Computed values

With r²SCAN, we obtain for Ca2Ag7 in No. 63 a total magnetic moment of 0.00 μB/formula unit.